Ti₃HfC₂N₂ (space group Cmmm) by GFN1-xTB (tight binding) -> unit cell volume 159.7 Å³, number of formula units Z 2
Be₄CdSe₅ (space group P3m1) by SevenNet-0 (machine-learned potential) -> unit cell volume 392.5 Å³, number of formula units Z 2
HfMnP (space group Pnma) by DFT-r2SCAN -> unit cell volume (12 atoms) 171.7 Å³
LuNi₂Ge₂ (space group I4/mmm) by DFT-r2SCAN -> unit cell volume (Z = 2) 154.1 Å³
Ti₂MoNi (space group Fm-3m) by DFT-PBEsol -> unit cell volume (16 atoms) 224.9 Å³, volume per atom 14.05 Å³
SrLu₂S₄ (space group Cmcm) by r2SCAN+rVV10 -> unit cell volume (28 atoms) 650.4 Å³
RbSe₃Br (space group R3m) by LAK -> unit cell volume (hexagonal axes) 560.9 Å³, number of atoms in the cell 15, volume per atom 37.39 Å³
Mg3V2O8 (space group C2/m) by DFT-r2SCAN -> unit cell volume (Z = 2) 313.0 Å³
Sr2Pt2Ga3Sn (space group Cm) by DFT-r2SCAN -> unit cell volume (16 atoms) 359.2 Å³
SrScAu₂Zn₂ (space group C2/m) by DFT-PBEsol -> unit cell volume 251.2 Å³, number of atoms in the cell 12
Ni₇Ge₂Si₂ (space group P3m1) by DFT-r2SCAN -> unit cell volume (Z = 1) 128.8 Å³, volume per atom 11.71 Å³
TiMoNiAl (space group F-43m) by DFT-r2SCAN -> unit cell volume (16 atoms) 223.4 Å³
ScZr₂N₃ (space group I4/mmm) by DFT-r2SCAN -> unit cell volume (12 atoms) 142.1 Å³
Ca₂FeZrO₆ (space group P2₁/c) by r2SCAN+U -> unit cell volume 237.6 Å³, number of formula units Z 2
Cs₂SiCl₆ (space group Fm-3m) by SevenNet-l3i5 (machine-learned potential) -> unit cell volume 1161 Å³, number of formula units Z 4
HgPO2I (space group P21/m) by r2SCAN+D3(BJ) -> unit cell volume (10 atoms) 205.1 Å³, volume per atom 20.51 Å³
Na₄MoO₄ (space group C2/m) by DFT-r2SCAN -> unit cell volume (Z = 4) 531.7 Å³
NbWN2Br2 (space group Cm) by PBE+D3(BJ) -> unit cell volume 196.0 Å³, number of formula units Z 2
HfGeSi₄N₈ (space group I-4) by GFN1-xTB (tight binding) -> unit cell volume (Z = 2) 316.6 Å³
InCuO (space group Cmme) by BLYP -> unit cell volume (Z = 4) 245.3 Å³
Y₃TaN₄ (space group Cmmm) by DFT-r2SCAN -> unit cell volume 211.7 Å³, number of atoms in the cell 16
Ti₆Ta₂Nb (space group Ibam) by DFT-r2SCAN -> unit cell volume (Z = 4) 638.3 Å³
NaSbW₂O₈ (space group I-4) by DFT-HSE06 -> unit cell volume 309.4 Å³, number of formula units Z 2
NbFeP (space group Pnma) by DFT-r2SCAN -> unit cell volume 150.8 Å³, number of formula units Z 4